At the r2SCAN+DMFT at 600 K, paramagnetic level, NiAl3O5 [P2/m] (double counting: following, bands: r2scan, kelvin: 600) shows a gap of the paramagnet by DMFT of 0.0 eV.